{"formula": "Ni2VNbB2", "sg": "P2_1/m, no. 11", "xc": "r2SCAN meta-GGA", "cell volume (12 atoms) [Å³]": 122.4, "volume per atom [Å³]": 10.20}
{"formula": "CuSiO3·H2O", "sg": "R-3", "xc": "revTPSS", "unit cell volume (hexagonal axes, 144 atoms) [Å³]": 1452}
{"formula": "NiLa2S", "sg": "Cmcm, no. 63", "xc": "r2SCAN+rVV10", "cell volume [Å³]": 390.4, "number of formula units Z": 4}
{"formula": "C15 V2Ta", "sg": "Fd-3m, no. 227", "xc": "r2SCAN+D4", "cell volume [Å³]": 356.2, "number of formula units Z": 8, "volume per atom [Å³]": 14.84}